First-principles data

We ran r2SCAN on Sr₃BO₃P (P6₃/mmc) and found that its calculated minimum vertical gap between the valence and conduction bands is 2.69 eV.
We ran r2SCAN + SOC on hole-type charge carriers in SnZnAsP (Cc) (remark: The undoped crystal's own electrons and holes change the coefficient by 10 μV/K or more up to 10¹⁸ per cm³ at 900 K, and the second set's often at heavier doping and lower temperature too. Those values hang on the gap, and on giving electrons and holes the same relaxation time. r2SCAN usually makes a gap too narrow. HSE06 gives these bands a gap of 1.14 eV) and found that its Seebeck coefficient S at T = 900 K and doping concentration 1e+18 cm⁻³ is 494 μV K⁻¹, its Seebeck coefficient S at T = 900 K and doping concentration 1e+19 cm⁻³ is 446 μV K⁻¹, its Seebeck coefficient S at T = 900 K and doping concentration 1e+20 cm⁻³ is 261 μV K⁻¹ and its Seebeck coefficient S at T = 900 K and doping concentration 1e+21 cm⁻³ is 111 μV K⁻¹.